Within r2SCAN+rVV10 with HSE06 band edges, a B-on-Se antisite in BaB2Se4 (Cccm, orthorhombic) (8l Wyckoff site, x = 0.25, y = 0.89, z = 0, chemical potential limit most favouring the defect) (remark: further charges may be stable) is found to have a formation energy ΔEf with the Fermi level at the center of the bandgap of 3.39 eV.
Within r2SCAN with HSE06 band edges, a vacancy on the Pt sublattice in Sr8PtSi2O14 (C2, monoclinic) (growth conditions most conducive to defect formation) (remark: further charges may be stable) is found to have a formation energy ΔEf with the Fermi level at the center of the bandgap of 2.41 eV.
Within r2SCAN with HSE06 band edges, a vacancy on the Si sublattice in X2 phase yttrium oxyorthosilicate (growth conditions most conducive to defect formation) is found to have a formation energy ΔEf with the Fermi level at the center of the bandgap of 4.31 eV.
Al replacing Mg in MgZnSn2As4 (I-4, tetragonal) (growth conditions most conducive to defect formation) was studied in r2SCAN+rVV10 with HSE06 band edges, where its formation energy ΔEf with the Fermi level at the center of the bandgap equals -0.02 eV.
Within r2SCAN with HSE06 band edges, N replacing S in B1 magnesium monosulfide (growth conditions most conducive to defect formation) is found to have a formation energy ΔEf with the Fermi level at the center of the bandgap of 1.20 eV.
Within r2SCAN with HSE06 band edges, Ca replacing Er in xenotime erbium(III) phosphate (growth conditions most conducive to defect formation) (remark: further charges may be stable) is found to have a formation energy ΔEf with the Fermi level at the center of the bandgap of -1.17 eV.
A W-on-Se antisite in 3R-tungsten(IV) selenide (under growth conditions most conducive to the defect, on the 3a site at (0, 0, 0.42)) was studied in r2SCAN+rVV10 with HSE06 band edges, where its formation energy ΔEf with the Fermi level at the center of the bandgap equals 5.15 eV.
Within r2SCAN with HSE06 band edges, K replacing Ba in BaBi2O6 (P-31m, trigonal) (Δμ from equilibrium with the host's decomposition products) is found to have a formation energy ΔEf with the Fermi level at the center of the bandgap of 1.99 eV.